Computed values

According to DFT-r2SCAN, Bi4O3(BO3)2 (P21/c) has a number of electrons in occupied 2p states per O atom of 5.0 and a centroid of the occupied O 2p PDOS (E_VBM = 0) of -2.88 eV.
At the DFT-r2SCAN level, Ti6Rh5Ga intermetallic (Immm) shows an electronic density of states at the Fermi level N(E_F) of 0.85 per eV per atom.
At the DFT-r2SCAN level, CsGaTiO4 (Cm) shows a ΔE_hull of 0.0 meV per atom, an atomization energy per atom of 5.41 eV per atom and a ρ of 3.95 g/cm3.
According to EAM (force field), Ta6AgAu3 intermetallic (Amm2) (remark: doubtful: it relaxed to a cell whose proportions differ from the given one's by over 8%) has a lowest zone-centre optic mode frequency (negative when imaginary) of 49.89 cm^-1.